- Pd6Al2Si in P-62m: the learned potential PET-MAD, at its own relaxed structure and not DFT's equilibrium volume V0 from a machine-learned potential 14.42 Å³ per atom, E_f (MLIP) -0.773 eV per atom, machine-learning force field (MLFF) energy above rival phases 17 meV atom⁻¹